DFT results

BeCd3S4 [P-43m]; PET-OMat-S (machine-learned potential); mean lattice thermal conductivity at 300 K: 6.948 W/(m K); mean lattice thermal conductivity at 300 K with a single isotope of each element: 7.177 W/(m K)
RbV(HPO3)2 [Cmc21]; r²SCAN+U; bulk over shear modulus: 1.85; longitudinal sound speed: 5.31 km/s; transverse sound speed: 2.97 km/s; mean sound speed: 3.31 km/s; Debye temperature: 417 K; minimum lattice thermal conductivity: 1.1 W/(m K)
GdBi2O4At [P4/mmm]; DFT (r2SCAN); electrons per atom (filled shells, Gd 5d): 1.1; band centre from the valence band top (filled shells, Gd 5d): -3.85 eV; electrons per atom (filled shells, Gd 4f): 7.1; band centre from the valence band top (filled shells, Gd 4f): -3.47 eV; electrons per atom (filled shells, Bi 6s): 1.7; band centre from the valence band top (filled shells, Bi 6s): -9.32 eV
Ni2Pd3Pt [C2/m]; DFT (r2SCAN); mean Bader charge (Ni): 0.37 e; mean Bader charge (Pd): -0.09 e; mean Bader charge (Pt): -0.47 e
Hf8Sb2As [C2/m]; DFT (r2SCAN); field gradient Vzz (Sb): -7.72 ×10²¹ V/m²; field gradient's asymmetry (Sb): 0.51; quadrupole coupling size (Sb): 101 MHz; highest NQR line (Sb): 29.1 MHz; field gradient Vzz (As): 2.77 ×10²¹ V/m²; field gradient's asymmetry (As): 0.25
TlPbCo2Br8 [R-3]; DFT (r2SCAN); mean spins with what they induce (Co): 3.49 μB
MgAl2Se4 [R-3m]; r²SCAN+rVV10; electrons per atom (filled shells, Al 3p): 1.6; electrons per atom (filled shells, Se 4p): 4.8; band centre from the valence band top (filled shells, Se 4p): -2.82 eV
amorphous Sb39Ge22Se39; r²SCAN+rVV10 (remark: a learned potential made the glass); harmonic heat capacity (100 K): 0.198 J/(g K); harmonic heat capacity (150 K): 0.229 J/(g K); harmonic heat capacity (200 K): 0.243 J/(g K); harmonic heat capacity (250 K): 0.250 J/(g K); harmonic heat capacity (300 K): 0.255 J/(g K); harmonic heat capacity (400 K): 0.259 J/(g K)
Mg4Cu2Ga3 [C2/m]; DFT (r2SCAN); resistivity times mean free path along worst axis: 17.5 ×10⁻¹⁶ Ω m²
Tl3Bi(PO4)2 [P-3m1]; DFT (r2SCAN); energy above hull: 63 meV/atom; cohesive energy: 4.51 eV/atom; density: 7.20 g/cm³; formation energy with spin-orbit coupling: -1.709 eV/atom
MgZr5Ru4 [P4/mmm]; DFT (r2SCAN); states at the Fermi level: 0.26 per eV per atom
Fe2Pt2Cu [C2/m]; DFT (r2SCAN); mean Bader basin volume (Fe): 10.4 Å³; mean Bader basin volume (Pt): 18.1 Å³; mean Bader basin volume (Cu): 11.1 Å³
AgCuAl2Te4 [I-4]; r²SCAN+rVV10; theoretical least direct gap: 1.59 eV
PdTcBr6 [C2/m]; r²SCAN+rVV10; electron mass (at 3° from the normal to the ab plane): 0.65 m_e; electron mass (along b): 1.3 m_e; electron mass (at 3° from a): 4.8 m_e
K2CeCl6 [C2/m]; r²SCAN+rVV10; energy above hull: 13 meV/atom; cohesive energy: 3.89 eV/atom; density: 2.69 g/cm³
AlTiVO6 [P42nm]; DFT (r2SCAN); formation energy: -2.94 eV/atom